Bi₄SnTe₇ (#164)
functional: GW (G0W0@r²SCAN)
theoretical least direct gap: 0.85 eV
quasiparticle weight at valence top: 0.76
quasiparticle weight at conduction bottom: 0.78

In2GaP2Sb (Imm2), Si substituting for Ga, 1 in 5
functional: r2SCAN
lattice constant a: 4.245 Å
lattice constant b: 12.54 Å
lattice constant c: 6.019 Å
mean distance from the doped site to its 4 nearest neighbours: 2.442 Å
change in volume per atom: 0.462 %